DFT results

Q: What does DFT (r2SCAN) give for GdMn4Al8 (I4/mmm)?
A: The small-sphere absorption in water over the 400–700 nm range is 15 μm²/μm³ and the small-sphere absorption in water over the 700–1350 nm range is 5.6 μm²/μm³.

Task: estimate the DFT (r2SCAN) result for Pd12Ga3Sb (P4/mmm, No. 123).
Answer: small-sphere absorption in water over the 400–700 nm range 12 μm²/μm³ and small-sphere absorption in water over the 700–1350 nm range 3.1 μm²/μm³

Task: estimate the DFT (r2SCAN) result for Pd4Cu5Al (P-1, No. 2).
Answer: small-sphere absorption in water over the 400–700 nm range 20 μm²/μm³ and small-sphere absorption in water over the 700–1350 nm range 4.8 μm²/μm³

Q: What does DFT (r2SCAN) give for Sc6RuPd5 (Cmmm, No. 65)?
A: The small-sphere absorption in water over the 400–700 nm range is 26 μm²/μm³ and the small-sphere absorption in water over the 700–1350 nm range is 7.7 μm²/μm³.

Task: estimate the DFT (r2SCAN) result for LaY2Au2Zn2Si4 (Immm).
Answer: small-sphere absorption in water over the 400–700 nm range 14 μm²/μm³ and small-sphere absorption in water over the 700–1350 nm range 6.5 μm²/μm³

Q: What does DFT (r2SCAN) give for Y3Mg4Ni4 (Immm)?
A: The small-sphere absorption in water over the 400–700 nm range is 18 μm²/μm³ and the small-sphere absorption in water over the 700–1350 nm range is 4.6 μm²/μm³.

Q: What does DFT (r2SCAN) give for Ca2IrPt3Ge4 (P-4m2)?
A: The small-sphere absorption in water over the 400–700 nm range is 25 μm²/μm³ and the small-sphere absorption in water over the 700–1350 nm range is 5.1 μm²/μm³.

Q: What does DFT (r2SCAN) give for NiRhPt2 (Cmmm, No. 65)?
A: The small-sphere absorption in water over the 400–700 nm range is 11 μm²/μm³ and the small-sphere absorption in water over the 700–1350 nm range is 2.3 μm²/μm³.

Q: What does DFT (r2SCAN) give for Pd2MnSn (Fm-3m)?
A: The small-sphere absorption in water over the 400–700 nm range is 25 μm²/μm³ and the small-sphere absorption in water over the 700–1350 nm range is 7.2 μm²/μm³.

Q: What does DFT (r2SCAN) give for Mg8RhIr2 (Immm)?
A: The small-sphere absorption in water over the 400–700 nm range is 20 μm²/μm³ and the small-sphere absorption in water over the 700–1350 nm range is 5.6 μm²/μm³.

Task: estimate the DFT (r2SCAN) result for RuPt2 (Immm, No. 71).
Answer: small-sphere absorption in water over the 400–700 nm range 7.7 μm²/μm³ and small-sphere absorption in water over the 700–1350 nm range 2.0 μm²/μm³

Q: What does DFT (r2SCAN) give for Cu2NiAl (Pmmn, No. 59)?
A: The small-sphere absorption in water over the 400–700 nm range is 23 μm²/μm³ and the small-sphere absorption in water over the 700–1350 nm range is 4.3 μm²/μm³.

Task: estimate the DFT (r2SCAN) result for Ag5In3 (Cmmm).
Answer: small-sphere absorption in water over the 400–700 nm range 12 μm²/μm³ and small-sphere absorption in water over the 700–1350 nm range 1.7 μm²/μm³

Q: What does DFT (r2SCAN) give for TiPtAuZn (F-43m)?
A: The small-sphere absorption in water over the 400–700 nm range is 17 μm²/μm³ and the small-sphere absorption in water over the 700–1350 nm range is 6.8 μm²/μm³.

Q: What does DFT (r2SCAN) give for CoAuTe2 (R-3m, No. 166)?
A: The small-sphere absorption in water over the 400–700 nm range is 11 μm²/μm³ and the small-sphere absorption in water over the 700–1350 nm range is 3.2 μm²/μm³.

Task: estimate the DFT (r2SCAN) result for Hf3Pd2Zn3 (P-62m, No. 189).
Answer: small-sphere absorption in water over the 400–700 nm range 16 μm²/μm³ and small-sphere absorption in water over the 700–1350 nm range 4.6 μm²/μm³

Q: What does DFT (r2SCAN) give for CuAg2Al6 (Immm, No. 71)?
A: The small-sphere absorption in water over the 400–700 nm range is 11 μm²/μm³ and the small-sphere absorption in water over the 700–1350 nm range is 7.0 μm²/μm³.

Q: What does DFT (r2SCAN) give for LaCdTl (P63/mmc, No. 194)?
A: The small-sphere absorption in water over the 400–700 nm range is 18 μm²/μm³ and the small-sphere absorption in water over the 700–1350 nm range is 5.3 μm²/μm³.

Task: estimate the DFT (r2SCAN) result for Zr6MoAg (I4/mmm, No. 139).
Answer: small-sphere absorption in water over the 400–700 nm range 13 μm²/μm³ and small-sphere absorption in water over the 700–1350 nm range 4.0 μm²/μm³

Q: What does DFT (r2SCAN) give for ZrIr2Pd (P4/mmm, No. 123)?
A: The small-sphere absorption in water over the 400–700 nm range is 8.1 μm²/μm³ and the small-sphere absorption in water over the 700–1350 nm range is 4.7 μm²/μm³.

Task: estimate the DFT (r2SCAN) result for Sr2Tc2Ge2N (C2/m, No. 12).
Answer: small-sphere absorption in water over the 400–700 nm range 14 μm²/μm³ and small-sphere absorption in water over the 700–1350 nm range 6.9 μm²/μm³

Task: estimate the r²SCAN+rVV10 result for CoTeSe2 (P21/m, No. 11).
Answer: small-sphere absorption in water over the 400–700 nm range 15 μm²/μm³ and small-sphere absorption in water over the 700–1350 nm range 6.0 μm²/μm³

Q: What does DFT (r2SCAN) give for Pd3VS4 (P-43m, No. 215)?
A: The small-sphere absorption in water over the 400–700 nm range is 18 μm²/μm³ and the small-sphere absorption in water over the 700–1350 nm range is 7.9 μm²/μm³.

Q: What does DFT (r2SCAN) give for Zr6BP2 (P-62m, No. 189)?
A: The small-sphere absorption in water over the 400–700 nm range is 15 μm²/μm³ and the small-sphere absorption in water over the 700–1350 nm range is 3.3 μm²/μm³.